r²SCAN+U predicts that NiEr2BaO5 (space group Immm) has a cell volume (18 atoms) of 240.3 Å³ and a volume per atom of 13.35 Å³. DFT (PBEsol) gives RuZrTa6 (space group I4/mmm) a unit cell volume (Z = 2) of 276.4 Å³. DFT (PBEsol) gives Cd3Al2O6 (space group R3m) a unit-cell volume (hexagonal axes) of 408.7 Å³, a number of formula units Z of 3 and a volume per atom of 12.38 Å³. BLYP predicts that Hg2PbTe3 (space group P-3m1) has a cell volume of 196.6 Å³, a number of formula units Z of 1 and a volume per atom of 32.77 Å³. DFT (PBEsol) predicts that Ca2LuRuO6 (space group P4/mmm) has a unit cell volume (10 atoms) of 131.1 Å³. DFT (PBEsol) predicts that AlIn (space group R-3m) has a volume of the conventional unit cell (hexagonal axes) of 126.8 Å³ and a number of atoms in the cell of 6. DFT (r2SCAN) predicts that SnGe2Si2 (space group Cm) has a cell volume of 475.5 Å³ and a number of formula units Z of 4. SevenNet-0 (machine-learned potential) predicts that Al3BiO6 (space group R3) has a unit cell volume (hexagonal axes) of 305.1 Å³ and a number of formula units Z of 3. r²SCANh predicts that LuGa7Al8As8P8 (space group P1) has a unit cell volume of 703.7 Å³ and a number of formula units Z of 1. r²SCAN+rVV10 gives La4Pd3Sb8 (space group P-4m2) a volume of the conventional unit cell (Z = 1) of 403.8 Å³. DFT (PBEsol) gives CaAl2ZrO6 (space group R32) a cell volume (hexagonal axes) of 294.1 Å³ and a number of formula units Z of 3. DFT (PBEsol) gives InAlBAs3 (space group Cm) a unit-cell volume of 249.8 Å³ and a number of formula units Z of 2. DFT (r2SCAN) predicts that 2H-SiC has a volume of the unit cell of 41.35 Å³ and a number of formula units Z of 2. DFT (r2SCAN) predicts that GdRb5O4 (space group Pmmn) has a volume of the unit cell (20 atoms) of 507.4 Å³. DFT (r2SCAN) predicts that CsN3O6 (space group P1) has a volume of the unit cell of 174.2 Å³, a number of atoms in the cell of 10 and a volume per atom of 17.42 Å³. r²SCAN+rVV10 predicts that GeAs2Se5 (space group P2) has a cell volume (8 atoms) of 225.7 Å³. DFT (PBEsol) gives rock-salt ScS (space group Fm-3m) a cell volume V of 136.3 Å³, a number of formula units Z of 4 and a volume per atom of 17.04 Å³. DFT (PBEsol) predicts that Ni8RhTa2 (space group P-1) has a cell volume (11 atoms) of 130.1 Å³ and a volume per atom of 11.83 Å³. r²SCAN+rVV10 gives InK3Sb2 (space group Ibam) a unit cell volume of 933.1 Å³, a number of atoms in the cell of 24 and a volume per atom of 38.88 Å³. DFT (r2SCAN) gives Na2ZnGe2Se6 (space group I4/mcm) a unit-cell volume (Z = 4) of 1166 Å³. DFT (PBE) predicts that SnAl4GeSi2O14 (space group Cm) has a cell volume of 489.5 Å³, a number of atoms in the cell of 44 and a volume per atom of 11.12 Å³. DFT (r2SCAN) predicts that Ga2ZnP4 (space group P2_1/c) has a volume of the unit cell (56 atoms) of 1120 Å³ and a volume per atom of 20.00 Å³. DFT (r2SCAN) predicts that Pt12VZr3 (space group P4/mmm) has a volume of the conventional unit cell (16 atoms) of 255.0 Å³ and a volume per atom of 15.94 Å³. DFT (r2SCAN) gives Zr3Y4O12 (space group R3) a unit cell volume (hexagonal axes, 57 atoms) of 744.4 Å³. DFT (LDA) predicts that PtZn2O4 (space group Cmmm) has a unit cell volume of 154.7 Å³ and a number of formula units Z of 2. DFT (r2SCAN) predicts that Mn3B10 (space group C2/m) has a unit cell volume (26 atoms) of 191.9 Å³. hybrid DFT (HSE06) predicts that GaAl2Pd3O6 (space group C2/m) has a volume of the unit cell of 254.8 Å³ and a number of formula units Z of 2. WC predicts that SnKSb (space group P6_3mc) has a conventional cell volume of 213.8 Å³ and a number of atoms in the cell of 6. revPBE gives Ta (space group Im-3m) a volume of the conventional unit cell of 37.08 Å³ and a number of atoms in the cell of 2. DFT (r2SCAN) predicts that IrAu2Pt2O5 (space group Pm) has a volume of the conventional unit cell of 992.8 Å³ and a number of atoms in the cell of 80. CHGNet 0.3.0 (machine-learned potential) gives MnCdTe2 (space group Pmmm) a unit cell volume of 108.4 Å³ and a number of atoms in the cell of 4. DFT (LDA) gives GaTa6Si (space group Pm-3) a cell volume V of 130.4 Å³, a number of atoms in the cell of 8 and a volume per atom of 16.30 Å³.